DFT results

[r2SCAN+rVV10] Ga4GeS4 (No. 205): total magnetic moment per atom = 0.00 μB per atom
[r2SCAN+rVV10] RbTlBaCr2O8 (No. 160): total magnetic moment per atom = 0.00 μB per atom
[PBE] K4CuAs2 (No. 166): total magnetic moment per atom = 0.14 μB per atom
[r²SCAN] Ca3AuRuO6 (No. 167): total magnetic moment per atom = 0.00 μB per atom
[r2SCAN+rVV10] MoCl3 (P-1): total magnetic moment per atom = 0.00 μB per atom
[r²SCAN] LaZnIn3 (No. 107): total magnetic moment per atom = 0.00 μB per atom
[r2SCAN+rVV10] Zr2Ta3Si4 (No. 14): total magnetic moment per atom = 0.00 μB per atom
[HSE06] Ca2ScAsO6 (R-3): total magnetic moment per atom = 0.00 μB per atom
[r²SCAN] CaMgBeP2 (No. 156): total magnetic moment per atom = 0.00 μB per atom
[r²SCAN] LiAgHgI4 (No. 16): total magnetic moment per atom = 0.00 μB per atom
[r2SCAN+rVV10] K2F5 (No. 12): total magnetic moment per atom = 0.14 μB per atom
[r²SCAN] Zr3C2N (No. 139): total magnetic moment per atom = 0.00 μB per atom
[r²SCAN] Rb3OCl (No. 63): total magnetic moment per atom = 0.00 μB per atom
[r2SCANh] TiAuGa (No. 216): total magnetic moment per atom = 0.00 μB per atom
[r2SCAN+rVV10] NaCu2NbS4 (No. 111): total magnetic moment per atom = 0.00 μB per atom
[r²SCAN] Li3Sn3AsP2 (No. 157): total magnetic moment per atom = 0.00 μB per atom
[r²SCAN] Ti2SiH (No. 140): total magnetic moment per atom = 0.00 μB per atom
[r²SCAN] MnFe2SiN4 (C2): total magnetic moment per atom = 0.00 μB per atom
[r²SCAN] La2MgHfO6 (P21/c): total magnetic moment per atom = 0.00 μB per atom
[r2SCAN+rVV10] MgMnGe (P4/nmm): total magnetic moment per atom = 0.00 μB per atom
[r2SCAN+rVV10] EuCN2 (No. 166): total magnetic moment per atom = 1.75 μB per atom
[r²SCAN] MgCu (No. 221): total magnetic moment per atom = 0.00 μB per atom
[HSE06] PbGeO3 (R-3): total magnetic moment per atom = 0.00 μB per atom
[r²SCAN] CaCu2Al3 (No. 191): total magnetic moment per atom = 0.00 μB per atom